DFT results

| Crystal | Symmetry | System | Functional | Remark | Result |
|---|---|---|---|---|---|
| KRb3Pt2H4 | P-4m2 | - | r2SCAN meta-GGA | - | lowest optical-branch frequency at the BZ center (negative for an imaginary mode) 34.19 cm^-1; mean high-frequency relative permittivity 3.220; static refractive index n(0) averaged over directions 1.794; birefringence (n_e − n_o) -0.018 |
| Zn2CaO3 | Immm | on the lattice of SrZn2O3 | HSE06 hybrid DFT | - | mean NN distance 2.111 Å; average nearest-neighbor distance at the 8-coordinate Ca site 2.654 Å |
| tin diselenide | P6_3/mmc | - | DFT-LDA | doubtful: it includes the strain energy of another functional's geometry | energy difference ΔE with respect to the octahedral 1T phase 194.0 meV/atom |
| LaSrN2 | C2/m | - | r2SCAN meta-GGA | - | 4d-projected local density of states at the Fermi level per eV per strontium atom 0.13; 5d-projected local density of states at the Fermi level per eV per lanthanum atom 0.24; 4f-projected local density of states at the Fermi level per eV per lanthanum atom 0.041; 2p-projected local density of states at the Fermi level per eV per nitrogen atom 0.11 |
| Sc2GeI2 | R-3m | - | r2SCAN+rVV10 | - | n-type DOS effective mass 2.0 m_0; effective density of states in the conduction band at 300 K 7.3e+19 cm⁻³; ΔE to next CB 1.94 eV; hole mass 0.64 m_0; m*_DOS,h 1.5 m_0; effective density of states in the valence band at 300 K 4.6e+19 cm⁻³ |
| brownmillerite In2Sr2O5 | Ima2 | - | HSE06 hybrid DFT | - | calculated band gap E_g 2.3 eV |
| Sr2BaSi3O9 | P-1 | holes | HSE06 + spin-orbit coupling | - | maximum S²σ/τ at 300 K 11 ×10¹⁰ W/(m K² s); maximum S²σ/τ at 600 K 9.6 ×10¹⁰ W/(m K² s); maximum S²σ/τ at 900 K 7.6 ×10¹⁰ W/(m K² s) |
| Hf2SiGe3 | C2 | - | r2SCAN meta-GGA | - | mean density of states in a window of roughly ±0.2 eV centred on E_F 0.300 states/eV per atom |